Simulation summary

* Zn₅Ni₂O₉ (I4₁/acd): r²SCAN+U density 6.08 g/cm³, energy above competing phases 114 meV/atom
* CuAg₇ (I4/mmm): PBEsol density 10.58 g/cm³, mean distance from the Cu site to its 12 nearest neighbours 2.833 Å
* (TiO₂)₀.₈₇₆(Ga₂O₃)₀.₁₂₄ glass: r²SCAN+rVV10 (remark: a learned potential made the glass) density 4.063 g/cm³, Young's modulus 114 GPa, mean coordination of the cations 5.32, mean bond length 1.926 Å, formation energy -3.03 eV/atom
* CaTa2Al4 (I4/mmm): r2SCAN density 6.48 g/cm³, energy above competing phases 69 meV/atom, cohesive energy 4.89 eV/atom, states at Fermi level 0.54 per eV per atom
* Mn5Ni8Sn3 (R-3m): r2SCAN density 8.55 g/cm³, energy above competing phases 22 meV/atom, cohesive energy 4.19 eV/atom, states at Fermi level 0.56 per eV per atom
* (Al₂O₃)₀.₅₁₅(BaO)₀.₄₈₅ glass: r²SCAN+rVV10 (remark: a learned potential made the glass) density 3.947 g/cm³, Young's modulus 70.744 GPa, mean coordination of the cations 5.088, mean bond length 2.239 Å, formation energy -3.243 eV/atom
* In₂O₃–SnO₂–ZnO glass (22.7 mol% In₂O₃, 44.2 mol% SnO₂, 33.1 mol% ZnO): r²SCAN+rVV10 (remark: a learned potential made the glass) density 6.563 g/cm³, Young's modulus 118.101 GPa, mean coordination of the cations 5.412, mean bond length 2.092 Å, formation energy -1.733 eV/atom
* amorphous Zn66Sn34 oxide: r²SCAN+rVV10 (remark: a learned potential made the glass) density 6.143 g/cm³, Young's modulus 116.288 GPa, mean coordination of the cations 4.873, mean bond length 2.028 Å, formation energy -1.656 eV/atom
* Si₀.₉₂B₀.₀₈O₀.₅₉N₀.₉₂ glass: r²SCAN+rVV10 (remark: a learned potential made the glass) density 2.822 g/cm³, Young's modulus 183.444 GPa, mean coordination of the cations 3.946, mean bond length 1.688 Å, formation energy -1.672 eV/atom
* Ba₆CaNi₂W₃O₁₈ (I4/m): r2SCAN density 7.35 g/cm³, energy above competing phases 12 meV/atom, cohesive energy 6.05 eV/atom
* Pt₃₁MoS₃₂ (Imm2): r2SCAN density 9.91 g/cm³, energy above competing phases 37 meV/atom, cohesive energy 4.84 eV/atom, states at Fermi level 0.00 per eV per atom
* TbZnSn (P63/mmc): r2SCAN density 8.21 g/cm³, energy above competing phases -69 meV/atom, states at Fermi level 0.15 per eV per atom
* Fe2Co3Al (P-3m1): r2SCAN density 7.66 g/cm³, energy above competing phases -2 meV/atom, cohesive energy 4.86 eV/atom, states at Fermi level 0.15 per eV per atom
* La₂Nb₃C₅ (Pmmn): r2SCAN density 6.70 g/cm³, energy above competing phases 66 meV/atom, cohesive energy 6.97 eV/atom, states at Fermi level 0.27 per eV per atom
* amorphous Ba37Zr32La31 oxide: r²SCAN+rVV10 (remark: a learned potential made the glass) density 5.594 g/cm³, Young's modulus 66.848 GPa, mean coordination of the cations 6.250, mean bond length 2.465 Å, formation energy -3.473 eV/atom
* BAsO₃ (Cc): r2SCAN density 3.20 g/cm³, cohesive energy 5.37 eV/atom
* PdInSb (P4₂/mmc): r²SCAN+rVV10 density 8.47 g/cm³, energy above competing phases 45 meV/atom, cohesive energy 3.69 eV/atom, states at Fermi level 0.32 per eV per atom
* Mg₃FeInN₄ (Pc): r2SCAN density 4.29 g/cm³, energy above competing phases 17 meV/atom, cohesive energy 4.04 eV/atom
* Pb₅V₃O₁₂F (P6₃/m): r2SCAN density 6.95 g/cm³, energy above competing phases -15 meV/atom, cohesive energy 5.13 eV/atom
* Ti₃C₂ (P3̄m1): r2SCAN density 4.61 g/cm³, energy above competing phases 55 meV/atom, cohesive energy 6.70 eV/atom, states at Fermi level 0.59 per eV per atom
* GaBP₂ (Cm): r2SCAN density 3.812 g/cm³, mean distance to the nearest neighbour 2.074 Å, lattice constant a 6.090 Å, lattice constant b 10.55 Å, lattice constant c 5.796 Å, β of the conventional cell 90.06 °
* Zr₄InSi₄ (Immm): r2SCAN density 5.97 g/cm³, energy above competing phases 155 meV/atom, cohesive energy 5.59 eV/atom, states at Fermi level 0.63 per eV per atom
* MgCd3 (Pm-3m): r2SCAN density 7.07 g/cm³, energy above competing phases 5 meV/atom, cohesive energy 1.28 eV/atom, states at Fermi level 0.34 per eV per atom
* RbCu5S3 (Pmma): r²SCAN+rVV10 density 5.26 g/cm³, energy above competing phases 11 meV/atom, cohesive energy 3.87 eV/atom